Ca₂Mg₂Cu (Cmc2₁, no. 36); DFT-r2SCAN; V/N 26 Å³ per atom
Sc₅Se₄S (I4/m, no. 87); DFT-r2SCAN; single-crystal elastic constant C16 15.1 GPa
TmZrSb (I4/mmm, no. 139); DFT-r2SCAN; elastic shear modulus 43.2 GPa; modulus of elasticity 111 GPa; negative ratio of transverse to axial strain 0.28; D_calc 8.57 g/cm^3; modulus of hydrostatic compression 82.8 GPa; elastic anisotropy index Aᵁ 0.60
Mg2FeO4 (Fd-3m); DFT-HSE06; calculated band gap Eg 0.0 eV
ZnGeP₂(100) (I-42d) on a BaO(100) (Fm-3m) substrate; r2SCAN+rVV10; work of separation 1.08 J/m^2; minimum atom–atom distance between film and substrate 1.83 angstrom; dipole-induced potential shift at the interface 2.80 eV
Ag2Mg3F8 (C2/m); DFT-r2SCAN; ΔE_hull 64 meV/atom; cohesive energy Ec 4.33 eV per atom; D_calc 4.19 g/cm^3
NiAl₂O₅ (P-1, no. 2); r2SCAN+U; ΔHf -2.4 eV per atom
Mg₄Al (Immm, no. 71); DFT-PBEsol; ΔHf 0.0 eV per atom